1. Rb₂Nb₃Cl₉ (space group #12), temperature: 600 K: r2SCAN+rVV10 cubic anharmonic force as a percentage of the harmonic force at classical thermal displacements 25, Γ_4ph as a percentage of Γ_total for heat-carrying phonons 21, coherences' conductivity κC as a percentage of total lattice thermal conductivity 55
2. Al₄NP₂As (space group #25): GFN1-xTB (tight binding) frequency of the lowest Γ-point optical mode (negative values denote imaginary frequencies) 74.63 cm-1
3. La₂BiTe (space group #141): HISS D(E) averaged from about 0.2 eV below to about 0.2 eV above EF 0.383 states/eV per atom
4. SrPdRhO6 (space group P312): DFT-r2SCAN hull distance 72 meV/atom, cohesive energy of the solid 4.31 eV per atom, density 5.25 g/cm3
5. LaIr4Ga (space group P6/mmm): DFT-r2SCAN computed E_gap with SO coupling 0.00 eV
6. CsAuF6 (space group R-3): DFT-r2SCAN static k value 4.4
7. Y2Si3O3N4 (space group P-421m): r2SCAN+U ΔSCF, scaled to measurement estimated lowest 4f→5d absorption energy of Ce³⁺ 2.84 eV
8. Na3CeEr2S6 (space group C2/m): DFT-r2SCAN electron effective mass m* 0.83 m₀
9. GeTeO5 (space group P21/c): r2SCAN+rVV10, averaged at 300 K average hole effective mass 4.48 m₀
10. C₂₂H₈F₈ (space group #2), sulfur at the fluorine position, crystallographic site 2i, (x, y, z) = (0.49, 0.99, 0.35): r2SCAN+rVV10 with HSE06 band edges (remark: further charges may be stable) ZPL (h⁺ capture at q = -1) 1.74 eV, reorganisation energy λ for hole capture by a centre of charge -1 0.15 eV, mean phonon energy Eph for capture of a hole by the -1 charge state 107 meV, peak emission energy Eem for hole capture at charge -1 (if radiative) 1.59 eV, emission FWHM at 300 K for hole capture in charge state -1 0.30 eV
11. Cs2NaBiBr6 (space group P21/c): r2SCAN+rVV10 electron effective mass m* 0.58 m₀
12. UTi2O6 (space group C2/m): r2SCAN+U number of electrons in occupied 2p states per O atom 4.8, mean energy of the filled oxygen 2p states measured from the valence band edge -4.36 eV
13. NaAsO₂NH (space group #148): DFT-HSE06 computed minimum direct energy gap 5.48 eV
14. ordered Sr₀.₂₅Ca₀.₇₅O (space group #215): DFT-PBEsol electron effective mass m* 0.41 m₀
15. PdAu₂Zn₆ (space group #71): DFT-r2SCAN dNN(Pd–Zn) 2.60 Å, dNN(Au–Zn) 2.61 Å
16. NiInC (space group P-3m1): DFT-r2SCAN computed band gap Eg 0.00 eV
17. Nd₂Cd₃Zn₃Ge₃ (space group #189): DFT-r2SCAN shear modulus of elasticity 50 GPa, Young's modulus E 124 GPa
18. chalcopyrite ZnSnN2 (space group I-42d), +0.5% biaxial strain in the (001) plane: DFT-HSE06 a-axis length 4.773 Å, length of lattice vector c 9.502 Å, density 6.509 g/cm3, mean nearest-neighbour distance 2.062 Å, shortest N nearest-neighbour distance 2.061 Å, maximum first-shell bond length around nitrogen 2.066 Å
19. amorphous Hf₀.₄₇Al₀.₂₅Zr₀.₁₆Ta₀.₁₂O₁.₉₄: r2SCAN+rVV10 (remark: a learned potential made the glass) density 7.457 g/cm3, elastic modulus 144.209 GPa, avg. CN of cations 5.965, bond length (mean) 2.042 Å, formation energy -3.504 eV per atom
20. Na₂AgPS₄ (space group #31): r2SCAN with spin–orbit coupling SOC-induced valence-band spin splitting 0.00 meV, conduction-band spin splitting 10 meV
21. Mg₂Sc₃Ag (space group #123): DFT-HSE06 cell volume per atom 22.2 Å3/atom
22. CaAu₅ (space group #216): DFT-r2SCAN square root of the mean-square Fermi velocity 0.79 ×10⁶ m/s, electron–phonon coupling-weighted log-average phonon energy ħω_log 4.7 meV, λ-weighted rms phonon frequency √⟨ω²⟩ 6.8 meV, Eliashberg function moment 2∫ω α²F(ω) dω 24 meV², λ-weighted median phonon energy 4.1 meV, maximum phonon energy 27 meV
23. R-3m KErS2(10-14) on P4mm BaTiO3(210): r2SCAN+rVV10 with HSE06 band edges (remark: 4f levels left out) hole barrier from the film into the substrate 0.844 eV, electron barrier from the substrate into the film 0.759 eV
24. IrTe₂(100) surface (space group #12), Te termination above Ir: DFT-r2SCAN shift of the outer Te atoms toward the vacuum, relative to the slab midplane -0.13 Å